First-principles data

With r2SCAN, we obtain for Be4B on GaN(10-10) an interface energy of 0.57 J/m².
Calculations on Rh on diamond(111) with r2SCAN yield an interface energy of 3.33 J/m².